Computed values

According to r2SCAN+rVV10, C2H8Mn2N2Se2 in Pbca has an occupation n_2p per C atom of 2.9, an occupied C 2p band center relative to the valence band maximum of -6.65 eV, an occupation n_4p per Se atom of 5.1 and an occupied Se 4p band center relative to the valence band maximum of -2.10 eV.

At the r2SCAN+rVV10 with HSE06 band edges level, a Sr_Ag center in AgIn3P2Te2 in P-4m2 shows a charge-state transition level (0/1+) referenced to the VBM of 0.72 eV and a charge-state transition level (0/1+) under the CBM of 0.01 eV.

According to DFT (r2SCAN), WMo5 in Cmmm has a heat of formation of 0.0 eV/atom.

According to DFT-PBEsol, SrSnSb2O8 in C2/m has an electron band mass of 0.34 m_0.

At the HSE06 + spin-orbit coupling level, the interface of Si1−xGex (x = 0.59375) with Si1−xGex (x = 0.0625), strained to Si (001) shows a CBO (Si0.9375Ge0.0625 relative to Si0.40625Ge0.59375) of -0.194 eV, a VBO (Si0.40625Ge0.59375 relative to Si0.9375Ge0.0625) of 0.554 eV, a computed bandgap of Si0.40625Ge0.59375 of 0.713 eV and a computed bandgap of Si0.9375Ge0.0625 of 1.07 eV.

According to r2SCAN+rVV10, Sr8AuBi5 in I-4 has an n-type DOS effective mass of 8.9 m_0, an effective density of states in the conduction band at 300 K of 6.7e+20 cm⁻³, an energy difference between the first and second conduction bands of 0.10 eV, a m_h* of 1.0 m_0, a hole DOS effective mass of 2.5 m_0 and a valence-band effective DOS at 300 K of 9.9e+19 cm⁻³.

According to DFT (r2SCAN), Ni9Ge2Si in P-3m1 has an incompressibility of 224 GPa.

According to r2SCAN+rVV10 with HSE06 band edges, a N_O center in TeSe3O in P1 (1a site (0.33, 0.8, 0.02), most favorable growth conditions for the defect) (remark: further charges may be stable) has a defect formation energy at mid-gap of 2.20 eV.

According to DFT-PBEsol, Rh2AgGe in P4/mmm has a lowest ω_opt(Γ) (< 0 if imaginary) of 49.22 1/cm.

According to r2SCAN + spin-orbit coupling, CaBi2ScO6 in R3 has a magnetocrystalline anisotropy K of 0.19 MJ/m³, a magnetocrystalline anisotropy energy of 0.024 meV per magnetic atom and a magnetic polarization J (spin only) of 0.08 T.

At the HSE06 + spin-orbit coupling level, AlAs0.375Sb0.625/CdSe on ZnTe(110) (remark: this method failed a lab check: barrier for electrons) shows a CBO (CdSe relative to AlAs0.375Sb0.625) of -1.14 eV.

According to DFT (r2SCAN), Cu3Au-type MnPt3 (biaxial ε_∥ = -1%, (111) plane) (remark: without LO-TO splitting) has a top zone-centre optical mode of 217 1/cm.